Computed values

According to r2SCAN+D3(BJ), AlB5N3P3 (space group P3m1) has a volume of the unit cell of 114.6 Å³ and a number of formula units Z of 1. According to DFT-r2SCAN, monoclinic SrP (space group C2/m) has a volume of the unit cell (16 atoms) of 502.9 Å³ and a volume per atom of 31.43 Å³.